When La3ZrPd12 in P4/mmm is calculated with DFT (r2SCAN), the La 5d orbital occupancy per atom is 2.2, the normalized first moment of the occupied La 5d projected density of states about EF is -3.04 eV, the La 4f orbital occupancy per atom is 0.3, the normalized first moment of the occupied La 4f projected density of states about EF is -2.57 eV, the Zr 4d orbital occupancy per atom is 2.7 and the normalized first moment of the occupied Zr 4d projected density of states about EF is -3.25 eV.
We ran DFT (r2SCAN) on BaYZn2 in P4/mmm and found that its Ba 5p orbital occupancy per atom is 6.0, its normalized first moment of the occupied Ba 5p projected density of states about EF is -14.12 eV, its Y 4d orbital occupancy per atom is 2.7, its normalized first moment of the occupied Y 4d projected density of states about EF is -1.62 eV, its Zn 3d orbital occupancy per atom is 10 and its normalized first moment of the occupied Zn 3d projected density of states about EF is -7.18 eV.
We ran r2SCAN+rVV10 on Rb2PuSnTe4 in P2/m and found that its Rb 4p orbital occupancy per atom is 6.0, its normalized first moment of the occupied Rb 4p projected density of states about EF is -11.55 eV, its Pu 6d orbital occupancy per atom is 2.2, its Pu 5f orbital occupancy per atom is 5.3, its normalized first moment of the occupied Pu 5f projected density of states about EF is -1.09 eV and its Sn 5s orbital occupancy per atom is 1.8.
We ran r2SCAN+rVV10 on Tl4N2Br5 in C2/m and found that its Br 4p orbital occupancy per atom is 5.3 and its normalized first moment of the occupied Br 4p projected density of states about EF is -1.98 eV.
When BaTaF7 in P21/m is calculated with DFT (r2SCAN), the Ba 5p orbital occupancy per atom is 6.0, the VBM-referenced center of mass of the occupied Ba 5p partial DOS is -8.31 eV, the Ta 5d orbital occupancy per atom is 2.0, the VBM-referenced center of mass of the occupied Ta 5d partial DOS is -3.44 eV, the F 2p orbital occupancy per atom is 5.6 and the VBM-referenced center of mass of the occupied F 2p partial DOS is -1.71 eV.
We ran DFT (r2SCAN) on Y3Ga2Al in Pnma and found that its Y 4d orbital occupancy per atom is 2.0, its normalized first moment of the occupied Y 4d projected density of states about EF is -1.47 eV, its Ga 4s orbital occupancy per atom is 1.1, its normalized first moment of the occupied Ga 4s projected density of states about EF is -6.21 eV, its Ga 4p orbital occupancy per atom is 2.5 and its normalized first moment of the occupied Ga 4p projected density of states about EF is -1.72 eV.
We ran DFT (r2SCAN) on Na3TlO2 in Pnma and found that its Tl 6s orbital occupancy per atom is 1.5, its VBM-referenced center of mass of the occupied Tl 6s partial DOS is -4.65 eV, its Tl 6p orbital occupancy per atom is 1.2, its VBM-referenced center of mass of the occupied Tl 6p partial DOS is -1.82 eV, its O 2p orbital occupancy per atom is 5.2 and its VBM-referenced center of mass of the occupied O 2p partial DOS is -1.61 eV.
We ran DFT (r2SCAN) on YPd7Ga2 in I4/mmm and found that its Ga 4p orbital occupancy per atom is 2.1 and its normalized first moment of the occupied Ga 4p projected density of states about EF is -3.41 eV.
When V3Ru4Ga in Pmmm is calculated with DFT (r2SCAN), the Ga 4p orbital occupancy per atom is 2.3 and the normalized first moment of the occupied Ga 4p projected density of states about EF is -4.19 eV.
When TiCoPdSn in I-4m2 is calculated with DFT (r2SCAN), the Sn 5s orbital occupancy per atom is 1.3, the normalized first moment of the occupied Sn 5s projected density of states about EF is -8.78 eV, the Sn 5p orbital occupancy per atom is 3.2 and the normalized first moment of the occupied Sn 5p projected density of states about EF is -3.96 eV.
We ran DFT (r2SCAN) on Hf2Pt2AlBi in I-42d and found that its Bi 6s orbital occupancy per atom is 1.6, its VBM-referenced center of mass of the occupied Bi 6s partial DOS is -11.70 eV, its Bi 6p orbital occupancy per atom is 3.6 and its VBM-referenced center of mass of the occupied Bi 6p partial DOS is -3.52 eV.
We ran DFT (r2SCAN) on BaCaZn2 in P4/mmm and found that its Ba 5p orbital occupancy per atom is 6.0, its normalized first moment of the occupied Ba 5p projected density of states about EF is -14.07 eV, its Zn 3d orbital occupancy per atom is 10 and its normalized first moment of the occupied Zn 3d projected density of states about EF is -7.20 eV.
We ran DFT (r2SCAN) on SbP5O14 in Pnma and found that its Sb 5s orbital occupancy per atom is 1.8, its VBM-referenced center of mass of the occupied Sb 5s partial DOS is -4.80 eV, its Sb 5p orbital occupancy per atom is 1.1, its VBM-referenced center of mass of the occupied Sb 5p partial DOS is -5.28 eV, its P 3p orbital occupancy per atom is 1.1 and its VBM-referenced center of mass of the occupied P 3p partial DOS is -6.13 eV.
When Rb2CdAsH in P21/m is calculated with r2SCAN+rVV10, the Rb 4p orbital occupancy per atom is 6.0, the VBM-referenced center of mass of the occupied Rb 4p partial DOS is -11.67 eV, the Cd 4d orbital occupancy per atom is 10, the VBM-referenced center of mass of the occupied Cd 4d partial DOS is -8.39 eV, the As 4s orbital occupancy per atom is 1.8 and the VBM-referenced center of mass of the occupied As 4s partial DOS is -9.21 eV.
We ran r2SCAN+rVV10 on Bi3PS3 in P21/m and found that its Bi 6s orbital occupancy per atom is 1.9, its VBM-referenced center of mass of the occupied Bi 6s partial DOS is -10.37 eV, its Bi 6p orbital occupancy per atom is 2.3, its P 3p orbital occupancy per atom is 3.8, its VBM-referenced center of mass of the occupied P 3p partial DOS is -2.44 eV and its S 3p orbital occupancy per atom is 4.6.
When YNi2In3 in Cmcm is calculated with DFT (r2SCAN), the In 5p orbital occupancy per atom is 2.2 and the normalized first moment of the occupied In 5p projected density of states about EF is -3.39 eV.
We ran r2SCAN+rVV10 on KReBr6 in C2/c and found that its K 3p orbital occupancy per atom is 6.0, its normalized first moment of the occupied K 3p projected density of states about EF is -12.52 eV, its Re 5d orbital occupancy per atom is 5.1, its normalized first moment of the occupied Re 5d projected density of states about EF is -3.35 eV, its Br 4p orbital occupancy per atom is 5.3 and its normalized first moment of the occupied Br 4p projected density of states about EF is -2.26 eV.
When NbV2As3 in Pmc21 is calculated with DFT (r2SCAN), the Nb 4d orbital occupancy per atom is 4.4, the normalized first moment of the occupied Nb 4d projected density of states about EF is -2.71 eV, the V 3d orbital occupancy per atom is 3.9, the normalized first moment of the occupied V 3d projected density of states about EF is -1.81 eV, the As 4s orbital occupancy per atom is 1.6 and the normalized first moment of the occupied As 4s projected density of states about EF is -11.53 eV.
We ran DFT (r2SCAN) on BaIn5 in P6/mmm and found that its Ba 5p orbital occupancy per atom is 5.9, its normalized first moment of the occupied Ba 5p projected density of states about EF is -13.95 eV, its In 5s orbital occupancy per atom is 1.3, its normalized first moment of the occupied In 5s projected density of states about EF is -4.96 eV, its In 5p orbital occupancy per atom is 2.0 and its normalized first moment of the occupied In 5p projected density of states about EF is -2.85 eV.
When Mg4Pd15Bi in P4/mmm is calculated with DFT (r2SCAN), the Pd 4d orbital occupancy per atom is 9.4, the normalized first moment of the occupied Pd 4d projected density of states about EF is -2.56 eV, the Bi 6s orbital occupancy per atom is 1.8, the normalized first moment of the occupied Bi 6s projected density of states about EF is -11.06 eV, the Bi 6p orbital occupancy per atom is 2.9 and the normalized first moment of the occupied Bi 6p projected density of states about EF is -4.58 eV.
We ran r2SCAN+rVV10 on Tl3RhCl7 in Cm and found that its Tl 6s orbital occupancy per atom is 1.8, its normalized first moment of the occupied Tl 6s projected density of states about EF is -3.68 eV, its Tl 6p orbital occupancy per atom is 0.9, its Rh 4d orbital occupancy per atom is 7.5, its normalized first moment of the occupied Rh 4d projected density of states about EF is -2.76 eV and its Cl 3p orbital occupancy per atom is 5.3.
We ran DFT (r2SCAN) on Zr8ZnSn2 in C2/m and found that its Sn 5p orbital occupancy per atom is 3.0 and its normalized first moment of the occupied Sn 5p projected density of states about EF is -2.86 eV.
We ran r2SCAN+U on Cu2CmO4 in I41/a and found that its O 2p orbital occupancy per atom is 4.9 and its VBM-referenced center of mass of the occupied O 2p partial DOS is -3.07 eV.
We ran DFT (r2SCAN) on La2MgIn8 in P4/mmm and found that its In 5p orbital occupancy per atom is 1.9 and its normalized first moment of the occupied In 5p projected density of states about EF is -2.60 eV.